Computed values

At the DFT (PBEsol) level, tetragonal In₂TaTi (space group P4/mmm) shows a unit cell volume (Z = 1) of 74.30 Å³.
At the hybrid DFT (HSE06) level, orthorhombic PbSe₂ (space group Pnnm) shows a unit cell volume of 193.5 Å³ and a number of atoms in the cell of 6.